CeNaCs2F6 (Fm-3m, #225) by r²SCAN+U (remark: the magnetic order is undecided) -> magnetic moment per atom 0.1 μ_B/atom
barium imide (BaNH) (I4mm, #107) by at 0 K, r²SCAN -> largest clamped electro-optic coefficient 11.10 pm/V, clamped n³r along the optimal direction 103.9 pm/V, max. n³r^S/ε (ε parallel to the field) 6.76 pm/V